We ran r2SCAN on NaAlH4 (space group Cmcm) and found that its electron band mass is 0.92 m0.
We ran PET-OMat-S (machine-learned potential) on B19 WIr (space group Pmma) (under biaxial strain of -0.75% in the (100) plane) and found that its lowest optical phonon frequency at Γ (imaginary shown as negative) is 95.53 cm⁻¹.
We ran r2SCAN on orthorhombic Cu2 In1 Zr2 (space group Cmmm) and found that its resistivity × MFP, worst axis is 36.6 ×10⁻¹⁶ Ω m².
We ran r2SCAN+U on rhombohedral Mg2 Mn1 O6 W1 (space group R3) and found that its ΔHf is -2.56 eV per atom.
We ran r2SCAN on cubic Ir6 O18 Sr5 (space group Im-3) and found that its magnetic moment is 0.00 μB/atom.
When tetragonal Ca2 H2 Se1 (space group I4/mmm) is calculated with HSE06, the Debye temperature from elastic wave velocities is 388.8 K.
When trigonal Al2 Ga1 P1 Sb2 (space group P3m1) is calculated with PBEsol, the density is 4.250 g/cc, the average nearest-neighbor distance ⟨dNN⟩ is 2.510 angstrom, the a-axis lattice constant is 4.184 angstrom, the cell length c is 10.26 angstrom and the ⟨d⟩ from the Sb site to its 4 NNs is 2.615 angstrom.
We ran r2SCAN+rVV10 shifted to the HSE06 gap on monoclinic As1 Rb1 S4 Sr1 (space group P2₁/m) and found that its refractive index at 589 nm at 42° to the c axis is 2.11, its refractive index nb at 589 nm is 2.16 and its index of refraction at 24° to the a-axis for a wavelength of 589 nm is 2.17.
We ran r2SCAN+rVV10 with HSE06 band edges on a Br substitutional on Se (Br_Se) in orthorhombic Ge4 Se9 (space group Pca2₁) (4a site at (0.15, 0.34, 0.48)) and found that its unpaired-spin count for q = +1 is 0.00, its unpaired-spin count for q = 0 is 1 and its unpaired-spin count for q = -1 is 0.00.
We ran r2SCAN+rVV10 on 1L-In2Se3-tet/1L-WTeSe and found that its areal binding energy is 14.7 meV/Å², its interlayer spacing is 3.50 angstrom and its dipole-induced potential step at the interface is 0.0168 eV.
We ran r2SCAN on monoclinic Br6 K3 Lu1 (space group C2/m) and found that its lowest optical phonon frequency at Γ (imaginary shown as negative) is 15.39 cm⁻¹, its one-third of the trace of the high-frequency dielectric tensor is 2.671 and its long-wavelength refractive index n∞ averaged over polarisation directions is 1.634.
We ran r2SCAN on Y2CoCu (space group Amm2) and found that its mean Bader charge on yttrium atoms is 1.44 e, its mean Bader charge on cobalt atoms is -1.52 e and its mean Bader charge on copper atoms is -1.37 e.
When holes in K3NaP2O6F2 (space group P-3m1) is calculated with r2SCAN + spin-orbit coupling, the thermoelectric power at 600 K and a carrier density of 1e+18 cm⁻³ is 744 μV K⁻¹, the thermoelectric power at 600 K and a carrier density of 1e+19 cm⁻³ is 546 μV K⁻¹, the thermoelectric power at 600 K and a carrier density of 1e+20 cm⁻³ is 349 μV K⁻¹ and the thermoelectric power at 600 K and a carrier density of 1e+21 cm⁻³ is 160 μV K⁻¹.
We ran r2SCAN with HSE06 band edges on a Li substitutional on Sr (Li_Sr) in orthorhombic H1 N1 Sr1 (space group Pnma) (remark: further charges may be stable) and found that its (1+/1−) level relative to the valence band maximum is 0.36 eV and its (1+/1−) level's depth below the conduction band minimum is 2.81 eV.
When Zr5InPb3 (space group P63/mcm) is calculated with r2SCAN, the resistivity × MFP, worst axis is 37.7 ×10⁻¹⁶ Ω m².
When rhombohedral In3 Na3 O8 Pd1 (space group R-3m) is calculated with r2SCAN, the electric field gradient Vzz at Na is -0.67 ×10²¹ V/m², the (Vxx − Vyy)/Vzz at the Na site is 0.28, the unsigned quadrupole coupling constant (QCC) of Na is 1.70 MHz, the maximum sodium nuclear quadrupole resonance (NQR) frequency is 0.858 MHz, the electric field gradient Vzz at In is 8.71 ×10²¹ V/m² and the (Vxx − Vyy)/Vzz at the In site is 0.15.
We ran r2SCAN on Y4Si5Ge (space group C2/m) (-1% uniaxial strain along [001]) and found that its mean density of states in a window of roughly ±0.2 eV centred on EF is 0.247 states/eV per atom, its E_strain is 0.658 meV per atom and its uniaxial stress (+ tensile, − compressive) is -1.270 GPa.
We ran r2SCAN+U on monoclinic Ag3 Cl2 Cr1 F6 (space group C2/m) and found that its DOS(EF) is 0.26 per eV per atom.
We ran r2SCAN+rVV10 on monoclinic Ge1 K2 Np1 Se4 (space group P2/m) and found that its energy above the convex hull is 56 meV per atom, its cohesive energy is 3.96 eV per atom, its density is 5.16 g/cc and its SOC-corrected formation energy is -1.256 eV per atom.
When K5LiIn2NHS5 (space group P1) (gap: HSE06, wavelength: 589, thickness: 500) is calculated with r2SCAN+rVV10 with independent particles and HSE06's gap, at long wavelengths, the index of refraction n(λ → ∞) at the independent-particle level is 1.93 and the long-wavelength birefringence in the independent-particle approximation is 0.048.
When orthorhombic Al1 Bi2 Li1 Rb2 (space group Ibam) is calculated with r2SCAN+rVV10, the electric field gradient Vzz at Rb is -1.43 ×10²¹ V/m², the (Vxx − Vyy)/Vzz at the Rb site is 0.07, the unsigned quadrupole coupling constant (QCC) of Rb is 4.62 MHz, the maximum rubidium nuclear quadrupole resonance (NQR) frequency is 2.31 MHz, the electric field gradient Vzz at Li is 0.07 ×10²¹ V/m² and the (Vxx − Vyy)/Vzz at the Li site is 0.56.
When triclinic As1 F6 H1 K2 (space group P1) is calculated with r2SCAN, the electron DOS effective mass is 5.7 m0, the NC (300 K) is 3.4e+20 cm^-3, the energy offset of the second conduction band from the first is 1.32 eV, the valence-band hole effective mass is 7.0 m0, the hole density-of-states effective mass is 8.4 m0 and the effective density of states for holes at T = 300 K is 6.1e+20 cm^-3.
When rhombohedral Co3 Ni1 (space group R-3m) (under biaxial strain of -3% in the (0001) plane) is calculated with AM05, the magnetic moment is 1.31 μB/atom.
When rhombohedral Bi1 In1 Mg2 O6 (space group R3) (300 K) is calculated with r2SCAN, the lattice component of thermal conductivity (κl) is 11 W/(m·K), the lattice thermal conductivity κl in the absence of isotopic disorder is 11 W/(m·K), the lattice thermal conductivity κL for 100 nm grains is 5.6 W/(m·K), the thermal diffusivity due to phonons is 4.0 mm²/s, the constant-volume heat capacity is 2.72 MJ/(m³ K) and the heat-capacity-weighted mean anharmonic linewidth relative to frequency (%) is 1.3.
We ran r2SCAN on orthorhombic Be2 N3 O2 Sc3 (space group Cmc2₁) and found that its modulus of rigidity is 133 GPa and its E is 327 GPa.
We ran r2SCAN+rVV10 on Cd2As3I (space group C2/c) (at 600 K) and found that its a-axis lattice thermal conductivity is 0.86 W/(m·K), its κ_lat (b axis) is 0.79 W/(m·K) and its κL along c is 0.75 W/(m·K).
We ran r2SCAN+rVV10 on Sr3PBr3 (space group I4132) and found that its modulus of rigidity is 14.7 GPa, its E is 36.3 GPa, its Poisson ratio (ν) is 0.24, its density is 3.74 g/cc, its B is 23.0 GPa and its universal elastic anisotropy (AU) is 1.2.
We ran r2SCAN on La2IrPt3Ge4 (space group P-4m2) and found that its B is 140 GPa.
When tetragonal Cl3 Nb1 O1 (space group P4₂/mnm) is calculated with r2SCAN+rVV10, the Nb–O nearest-neighbor distance is 1.91 angstrom and the Nb–Cl nearest-neighbor distance is 2.28 angstrom.
When monoclinic Cl3 Fr1 Ti1 (space group C2/m) is calculated with r2SCAN+U+rVV10, the electron effective mass along [010] is 7.7 m0 and the electron effective mass along the c axis is 16 m0.
When amorphous La65Si35 oxide is calculated with r2SCAN (remark: a learned potential made the glass), the calculated Eg including tail states is 4.258 eV.
We ran r2SCAN shifted to the HSE06 gap on monoclinic Ag2 As3 Mg3 O12 (space group C2/c) and found that its long-wavelength refractive index is 1.86, its clamped-ion dielectric permittivity ε(∞) is 3.45, its real refractive index (589 nm) is 1.94, its long-wavelength Δn is 0.171, its birefringence (λ = 589 nm) is 0.244 and its energy at which direct absorption first reaches 1 per micrometre is 2.25 eV.